| Formula | Space group | Theory | Result |
|---|---|---|---|
| Y2TiWO8 | I-4 | DFT (r2SCAN) | cell volume V 291.1 Å³; number of atoms in the cell 24 |
| Al(SO4)(OH) | C2/c | DFT (r2SCAN) | volume of the conventional unit cell 307.2 Å³; number of atoms in the cell 32 |
| WCo2Ni | P4/mmm | r2SCAN-L | unit cell volume 46.24 Å³; number of atoms in the cell 4 |
| Na3Sn2NbN4 | P-3m1 | DFT (r2SCAN) | volume of the conventional unit cell 149.3 Å³; number of atoms in the cell 10 |
| InAl2Sb3 | P3m1 | DFT (r2SCAN) | cell volume V 188.1 Å³; number of atoms in the cell 6 |
| SrCa3O4 | Pm-3m | DFT (r2SCAN) | cell volume V 117.7 Å³; number of formula units Z 1; volume per atom 14.72 Å³ |
| CuSnBi | F-43m | rSCAN | unit cell volume 292.7 Å³; number of formula units Z 4 |
| Ga3AlPAs3 | R3m | DFT-PBEsol | volume of the unit cell (hexagonal axes) 529.7 Å³; number of formula units Z 3; volume per atom 22.07 Å³ |